DFT results

hexagonal SnTi<sub>3</sub>, Ir<sub>Sn</sub> center, 1 of 6 replaced by DFT (r2SCAN) → a-axis length 5.812 Å, cell length c 4.785 Å, average distance from the dopant site to its 12 nearest neighbors 2.850 Å, lattice volume change on a per-atom basis -1.871 %